Simulation summary

crystal & symmetry & system & theory & remark & result & experiment \\
\hline
Ba2 Sb2 Zn1 & #72 & - & AMSET without the carriers' screening of phonons (r²SCAN's bands fitted to HSE06's, with spin-orbit coupling) & - & AMSET hole drift mobility at T = 600 K 21 cm² V⁻¹ s⁻¹; AMSET power factor S²σ at optimal hole doping at 600 K 9.4 μW/(cm K²); p-type Seebeck coefficient S (10¹⁹ cm⁻³, 600 K, AMSET) 359 μV/K; ZT_max (p-type, T = 600 K, κ$_{ph}$ assumed) 0.41; AMSET-calculated p-type mobility at 600 K along the axis with the second-highest mobility 21 cm² V⁻¹ s⁻¹; 1/τ$_{POP}$ (holes, pure crystal, 600 K) 156.1 per ps & - \\
Be1 Mg1 Se2 & #122 & Se monovacancy & DD-RSH-CAM & further charges may be stable & (+2/+1) level relative to the valence band maximum 2.38 eV; (+2/+1) level's depth below the conduction band minimum 1.90 eV; (+1/0) level relative to the valence band maximum 2.52 eV; (+1/0) level's depth below the conduction band minimum 1.76 eV; (0/−2) level relative to the valence band maximum 4.12 eV; (0/−2) level's depth below the conduction band minimum 0.15 eV & - \\
Ag1 Pt6 Sn1 & #123 & Mg dopant on an Ag site, 1 of 4 replaced & HSE06 & - & substitutional energy -3.0 eV & - \\
CuSe2 & Pnnm & - & r2SCAN & - & ħω_p (intraband, unscreened) 4.71 eV; smallest eigenvalue of the unscreened plasma frequency tensor 4.24 eV; position of the lowest plasmon resonance 19.46 eV; solar absorptance of an opaque sample 52 %; T$_{lum}$ (film thickness 10 nm) 49 %; hyperbolic spectral bandwidth Δ(ħω) 0.00 eV & CuSe2 (phase not stated): plasma energy = 5.4 eV (approximate, free-carrier part with interband transitions removed, reflectivity Drude-oscillator fit) \\
teepleite (Na$_2$[B(OH)$_4$]Cl) & - & - & r2SCAN & - & modulus of elasticity in shear 22.6 GPa; Young's modulus 56.4 GPa; Poisson's coefficient ν 0.25; ρ$_{calc}$ 2.13 g/cm³; modulus of hydrostatic compression 37.1 GPa; universal anisotropy index A^U 0.11 & density = 2.08 g/cm³ (teepleite, from X-ray cell) \\
Cr1 K1 Na2 O4(100) surface & #121 & 5.7 Å thick & PBEsol & - & magnetic moment 0.1 μB per atom & - \\
MnCo2Sn & Fm-3m & Ge substituting for Co, 1 in 16 & r²SCAN+rVV10 & - & substitutional energy 1.4 eV & - \\
Zr4ON3 & Cmmm & - & r2SCAN & - & Im ε$_{inter}$ at ħω = 0.5 eV 78; Im ε$_{inter}$ at ħω = 0.75 eV 51; Im ε$_{inter}$ at ħω = 1 eV 47; Im ε$_{inter}$ at ħω = 1.25 eV 34; Im ε$_{inter}$ at ħω = 1.5 eV 23; Im ε$_{inter}$ at ħω = 2 eV 9.6 & - \\
Cu1 Mg1 Y1 Zn1 & #216 & - & HISS & - & lowest zone-centre optic mode frequency (negative when imaginary) 95.78 cm⁻¹ & - \\
Co1 Ge1 Mg2 & #194 & - & r2SCAN & - & Im ε$_{inter}$ at ħω = 3 eV 20; Im ε$_{inter}$ at ħω = 5 eV 8.0 & - \\
CaB2GeO6 & R-3 & - & HSE06+BSE & - & electron–hole binding energy of the lowest direct excitonic state 0.987 eV; optical gap (lowest bright exciton) 6.023 eV; refractive index at 589 nm including excitonic effects 1.860 & - \\
MgCdSe2 & Amm2 & on the lattice of MgCdTe2 & LDA & - & directionally averaged hole effective mass (harmonic mean) 1.248 mₑ & - \\